Computed values

* LiBaCu2P2 (P-3m1, #164): r2SCAN first-neighbor distance r(Cu–P) 2.38 angstrom, first-neighbor distance r(Li–Cu) 2.55 angstrom, first-neighbor distance r(Ba–P) 3.24 angstrom
* Mg5AuIn4 (P4/mmm, #123): r2SCAN first-neighbor distance r(Mg–Au) 2.81 angstrom, first-neighbor distance r(Mg–In) 3.15 angstrom